First-principles data

With r²SCAN, we obtain for Al2In3NAs3Sb in Cm a cell volume of 479.6 Å³ and a number of atoms in the cell of 20. With LDA, we obtain for Al3P2As in C222, no. 21 a cell volume (24 atoms) of 498.8 Å³. With BEEF-vdW, we obtain for Sr3Ga2Cu2O5Se2 in I4/mmm, no. 139 a cell volume of 441.0 Å³ and a number of atoms in the cell of 28. With GFN1-xTB (tight binding), we obtain for Ge5Si11 in Pm, no. 6 a cell volume of 362.5 Å³ and a number of atoms in the cell of 16. Calculations on Rb3LiMg4Te4Br4 in P-43m, no. 215 with r2SCAN+rVV10 yield a cell volume of 565.0 Å³ and a number of atoms in the cell of 16. Calculations on Ra4ZrSe6 in R-3c with r2SCAN+rVV10 yield a cell volume (hexagonal axes, Z = 6) of 2229 Å³. Calculations on K2PdH6 in Fm-3m, no. 225 with HSE06 yield a cell volume of 549.9 Å³, a number of atoms in the cell of 36 and a volume per atom of 15.28 Å³. With optPBE-vdW, we obtain for Zr2NbNi2 in Immm, no. 71 a cell volume (10 atoms) of 175.2 Å³ and a volume per atom of 17.52 Å³. Calculations on TiV3Ga2C2 in P3m1, no. 156 with r²SCAN yield a cell volume (Z = 1) of 97.36 Å³ and a volume per atom of 12.17 Å³. With LDA, we obtain for RuNi3Si8 in P4/mmm, no. 123 a cell volume (Z = 1) of 158.9 Å³. Calculations on Ti3O in Cmmm, no. 65 with r²SCAN yield a cell volume of 106.8 Å³ and a number of atoms in the cell of 8. Calculations on ScLa2Y in P4/mmm, no. 123 with OFR2 yield a cell volume (4 atoms) of 129.0 Å³.